- SrPt₂AlSi (space group P4/nmm): r2SCAN elastic stiffness C11 158 GPa, elastic stiffness C12 79.6 GPa, elastic stiffness C13 105 GPa, elastic stiffness C33 156 GPa, elastic stiffness C44 57.1 GPa, elastic stiffness C66 17.4 GPa
- RhZnIn (space group Cmcm): r2SCAN (remark: elastically unstable) elastic stiffness C11 199 GPa, elastic stiffness C12 99.5 GPa, elastic stiffness C13 119 GPa, elastic stiffness C22 157 GPa, elastic stiffness C23 90.6 GPa, elastic stiffness C33 208 GPa
- ordered Mg₀.₅Cd₀.₅Te (space group Pm): r2SCAN+rVV10 elastic stiffness C44 9.1 GPa, elastic stiffness C55 7.5 GPa, elastic stiffness C66 10.6 GPa, elastic stiffness C15 3.3 GPa, elastic stiffness C25 -3.5 GPa, elastic stiffness C35 -0.2 GPa
- Y₃VFe₈ (space group R3m): r2SCAN elastic stiffness C11 190 GPa, elastic stiffness C12 66.3 GPa, elastic stiffness C13 59.7 GPa, elastic stiffness C33 203 GPa, elastic stiffness C44 57.0 GPa, elastic stiffness C14 -5.1 GPa
- PtTi₄S₈ (space group C2/m): r2SCAN elastic stiffness C11 110 GPa, elastic stiffness C12 40.9 GPa, elastic stiffness C13 37.6 GPa, elastic stiffness C22 159 GPa, elastic stiffness C23 46.1 GPa, elastic stiffness C33 161 GPa
- Sm₂Mn₃Sb₄S₁₂ (space group P-1): r2SCAN elastic stiffness C11 93.7 GPa, elastic stiffness C12 26.5 GPa, elastic stiffness C13 24.6 GPa, elastic stiffness C22 73.1 GPa, elastic stiffness C23 29.3 GPa, elastic stiffness C33 83.8 GPa
- SmCrS₃ (space group Pnma): r2SCAN elastic stiffness C44 61.3 GPa, elastic stiffness C55 56.1 GPa, elastic stiffness C66 73.1 GPa
- CuO (space group P42/mmc): r2SCAN elastic stiffness C11 268 GPa, elastic stiffness C12 57.9 GPa, elastic stiffness C13 129 GPa, elastic stiffness C33 409 GPa, elastic stiffness C44 11.3 GPa, elastic stiffness C66 4.4 GPa
- Ba₅Ir₂O₉ (space group P321): r2SCAN elastic stiffness C11 128 GPa, elastic stiffness C12 56.5 GPa, elastic stiffness C13 50.3 GPa, elastic stiffness C33 212 GPa, elastic stiffness C44 27.4 GPa, elastic stiffness C14 0.8 GPa
- AgZn3Al4 (space group C2/m): r2SCAN elastic stiffness C44 36.0 GPa, elastic stiffness C55 28.2 GPa, elastic stiffness C66 14.5 GPa, elastic stiffness C15 -0.4 GPa, elastic stiffness C25 3.7 GPa, elastic stiffness C35 -8.0 GPa
- CsRbIn2Pb2 (space group P4mm): r2SCAN elastic stiffness C11 34.2 GPa, elastic stiffness C12 14.9 GPa, elastic stiffness C13 7.9 GPa, elastic stiffness C33 18.3 GPa, elastic stiffness C44 5.1 GPa, elastic stiffness C66 16.3 GPa
- C4H5EuN2O7S (space group P21/c): r2SCAN+rVV10 elastic stiffness C44 11.4 GPa, elastic stiffness C55 21.8 GPa, elastic stiffness C66 6.2 GPa, elastic stiffness C15 8.9 GPa, elastic stiffness C25 1.7 GPa, elastic stiffness C35 4.9 GPa
- LaRhPdSb₂ (space group P4/nmm): r2SCAN elastic stiffness C11 162 GPa, elastic stiffness C12 76.5 GPa, elastic stiffness C13 93.7 GPa, elastic stiffness C33 161 GPa, elastic stiffness C66 31.5 GPa
- Ti₄IrPd₃ (space group P4/mmm): r2SCAN elastic stiffness C11 303 GPa, elastic stiffness C12 88.4 GPa, elastic stiffness C13 144 GPa, elastic stiffness C33 266 GPa, elastic stiffness C44 80.2 GPa, elastic stiffness C66 40.0 GPa
- Ca₂Cu₃ZnGa₄ (space group P-4m2): r2SCAN elastic stiffness C11 125 GPa, elastic stiffness C12 34.7 GPa, elastic stiffness C13 66.8 GPa, elastic stiffness C33 109 GPa, elastic stiffness C44 33.6 GPa, elastic stiffness C66 30.7 GPa
- La₂RuIr₃Ge₄ (space group P-4m2): r2SCAN elastic stiffness C11 226 GPa, elastic stiffness C12 128 GPa, elastic stiffness C13 122 GPa, elastic stiffness C33 227 GPa, elastic stiffness C44 56.2 GPa, elastic stiffness C66 39.8 GPa
- monoclinic Li₃TiF₆: r2SCAN+U elastic stiffness C44 39.6 GPa, elastic stiffness C55 23.5 GPa, elastic stiffness C66 26.2 GPa, elastic stiffness C15 -5.3 GPa, elastic stiffness C25 -0.1 GPa, elastic stiffness C35 -4.1 GPa
- BaCaPtSi₃ (space group Fmmm): r2SCAN elastic stiffness C11 175 GPa, elastic stiffness C12 31.4 GPa, elastic stiffness C13 56.0 GPa, elastic stiffness C22 105 GPa, elastic stiffness C23 31.2 GPa, elastic stiffness C33 156 GPa
- CrMn₂SnN (space group P4/mmm): r2SCAN elastic stiffness C11 187 GPa, elastic stiffness C12 61.1 GPa, elastic stiffness C13 49.0 GPa, elastic stiffness C33 197 GPa, elastic stiffness C44 54.4 GPa, elastic stiffness C66 68.2 GPa
- Ti2Be17 (space group P63/mmc): r2SCAN elastic stiffness C11 344 GPa, elastic stiffness C12 32.9 GPa, elastic stiffness C13 12.8 GPa, elastic stiffness C33 367 GPa, elastic stiffness C44 150 GPa
- C₂₂H₂₄N₄O₄Zn (space group P-1): r2SCAN+rVV10 elastic stiffness C24 -5.5 GPa, elastic stiffness C25 -9.3 GPa, elastic stiffness C26 5.5 GPa, elastic stiffness C34 -7.8 GPa, elastic stiffness C35 -6.0 GPa, elastic stiffness C36 11.7 GPa
- Cs₃Nb₂S₁₁ (space group P2₁/c): r2SCAN+rVV10 elastic stiffness C11 26.9 GPa, elastic stiffness C12 14.4 GPa, elastic stiffness C13 12.2 GPa, elastic stiffness C22 30.9 GPa, elastic stiffness C23 10.0 GPa, elastic stiffness C33 29.0 GPa
- Ga₄Cr₂O₉ (space group P-3c1): r2SCAN+U elastic stiffness C11 404 GPa, elastic stiffness C12 176 GPa, elastic stiffness C13 149 GPa, elastic stiffness C33 364 GPa, elastic stiffness C44 109 GPa, elastic stiffness C14 12.1 GPa
- Sm-type Ho: r2SCAN elastic stiffness C11 86.3 GPa, elastic stiffness C12 26.7 GPa, elastic stiffness C13 17.4 GPa, elastic stiffness C33 89.7 GPa, elastic stiffness C44 26.8 GPa, elastic stiffness C14 5.1 GPa